DFT results

When amorphous Ge–Te (39 at.% Ge and 61 at.% Te) is calculated with r²SCAN+D3 (remark: a learned potential made the glass), the formation energy is 0.046 eV/atom.